With r²SCAN, we obtain for Ca2Pt2Al (Immm) an energy above hull of 18 meV/atom, a cohesive energy of 4.89 eV/atom, a states at Fermi level of 0.38 per eV per atom, an unenhanced Sommerfeld coefficient of 4.50 mJ/(mol K²), a density of 7.78 g/cm³ and a formation energy with spin-orbit coupling of -1.043 eV/atom.
Calculations on As<sub>2</sub>CoNi<sub>3</sub> (Ibam, No. 72) with r²SCAN yield an energy above hull of 71 meV/atom, a cohesive energy of 4.25 eV/atom, a states at Fermi level of 0.54 per eV per atom, an unenhanced Sommerfeld coefficient of 7.68 mJ/(mol K²) and a density of 8.69 g/cm³.